Crystal  Symmetry  Theory  Remark  Result
Ga₆InP₇  Imm2  PBEsol  -  volume of the conventional unit cell 582.3 Å³; number of formula units Z 2
GeSb₄Se₇  P3̄m1  rev-vdW-DF2  -  cell volume V 315.1 Å³; number of atoms in the cell 12
AsCu₂F  P4̄m2  PBE+D3(BJ)  doubtful: it relaxed to a cell whose proportions differ from the given one's by over 8%  unit-cell volume (Z = 1) 58.88 Å³
Ti4InC2Sb  P-6m2  r2SCAN  -  cell volume V 119.8 Å³; number of atoms in the cell 8